With PBE+D3, we obtain for a two-dimensional structure of hexagonal GaTe (2-layer-thick film) a cleaving energy of 0.28 J/m^2.
With CHGNet 0.3.0 (machine-learned potential), we obtain for rhombohedral ordered Ga0.5Sc0.5N (space group R3m) a V/N of 13.2 Å^3/atom.
With PBE, we obtain for TiAl2Si (space group P4/nmm) an incompressibility of 112 GPa.
With r2SCAN, we obtain for hexagonal MgYGe (space group P-62m) a density ρ of 4.66 g/cc, an E_coh of 3.91 eV/atom and a Fermi-level density of states of 0.30 per eV per atom.
With PBE, we obtain for Ti2MoB6 (space group R-3m) a formation energy per atom of -0.84 eV/atom.
With PBE, we obtain for a cubic AgIrLa2(211) slab (space group Fm-3m) a γ_surf of 0.72 J/m^2.
Calculations on tetragonal YSc2N3 (space group I4/mmm) with PBEsol yield an incompressibility of 191 GPa.
Calculations on rock-salt RbBr (space group Fm-3m) (gap: G0W0) with the Bethe-Salpeter equation (on r2SCAN's bands, from G0W0's gap) yield a calculated energy of the lowest optically active exciton (with Eg from G0W0) of 6.46 eV.